barium selenite in P21/c, no. 14 by DFT-PBE => unit cell volume 385.8 Å³, number of atoms in the cell 20
MgIn2SiN4 in I-42m, no. 121 by SevenNet-l3i5 (machine-learned potential) => unit cell volume (Z = 2) 213.1 Å³, volume per atom 13.32 Å³